Calculated properties

Formula; Space group; Theory; Result
Au₂CdGeSe₃Te; Cm; PBEsol; "cell volume 425.3 Å³; number of atoms in the cell 16"
TlNb₄O₅F; P4/mmm; r2SCAN; cell volume (11 atoms) 147.8 Å³